Computed values

r²SCAN gives monoclinic OsRb₃Cs₂O₆ (No. 12) an E_above_hull of 17 meV/atom, a cohesive energy per atom of 3.86 eV/atom, a D_calc of 5.45 g cm⁻³ and an energy of formation including the spin-orbit interaction of -1.465 eV/atom.